Calculated properties

cubic CdS (110) on top of tetragonal LaCuOSe (102) by r2SCAN+rVV10 with HSE06 band edges => valence-band edge of the film above that of the substrate -1.25 eV, conduction-band edge of the film above that of the substrate -1.76 eV
R3m GeTe(11-20) on I-42d CdSnAs2(110) by r2SCAN+rVV10 with HSE06 band edges => valence-band edge of the film above that of the substrate 0.594 eV, conduction-band edge of the film above that of the substrate 1.11 eV
orthorhombic AlInN2 (100) [wurtzite (11-20)] on top of trigonal Si3N4 (10-10) by r2SCAN+rVV10 with HSE06 band edges => valence-band edge of the film above that of the substrate 0.74 eV, conduction-band edge of the film above that of the substrate -2.88 eV
cubic Si (111) on top of tetragonal ScPO4 (100) by r2SCAN+rVV10 with HSE06 band edges => valence-band edge of the film above that of the substrate 4.90 eV, conduction-band edge of the film above that of the substrate -0.70 eV
Fd-3m Co3O4(110) on F-43m AlAs(110) by r2SCAN+rVV10 with HSE06 band edges => valence-band edge of the film above that of the substrate -1.43 eV, conduction-band edge of the film above that of the substrate -0.21 eV
cubic GaAs (110) on top of SiO2 (100) [P41212] by r2SCAN+rVV10 with HSE06 band edges => valence-band edge of the film above that of the substrate 3.43 eV, conduction-band edge of the film above that of the substrate -2.81 eV
triclinic In4Sn3O12 (001) on top of orthorhombic LaOS (111) by r2SCAN+rVV10 with HSE06 band edges => valence-band edge of the film above that of the substrate -2.64 eV, conduction-band edge of the film above that of the substrate -2.37 eV
PbFCl-type NdSF (001) on top of rhombohedral RbLaSe2 (0001), coincidence cell 2 by r2SCAN+rVV10 with HSE06 band edges (remark: 4f levels left out) => valence-band edge of the film above that of the substrate -2.13 eV, conduction-band edge of the film above that of the substrate -2.95 eV
hexagonal CuI (11-20) on top of cubic Lu2O3 (100) by r2SCAN+rVV10 with HSE06 band edges => valence-band edge of the film above that of the substrate 1.77 eV, conduction-band edge of the film above that of the substrate -1.35 eV
fluorite CaF2 (110) on top of orthorhombic Au2O3 (010), coincidence cell 2 by r2SCAN+rVV10 with HSE06 band edges => valence-band edge of the film above that of the substrate -2.44 eV, conduction-band edge of the film above that of the substrate 4.55 eV
F-43m BeTe(110) on I-42d CdSiAs2(110) by r2SCAN+rVV10 (remark: not checked against measurements) => valence-band edge of the film above that of the substrate -0.03 eV, conduction-band edge of the film above that of the substrate 0.89 eV
tetragonal AlInP2 (100) [zincblende (110)] on top of tetragonal InGaP2 (112) [zincblende (110)], coincidence cell 3 by r2SCAN+rVV10 (remark: not checked against measurements) => valence-band edge of the film above that of the substrate -0.22 eV, conduction-band edge of the film above that of the substrate 0.20 eV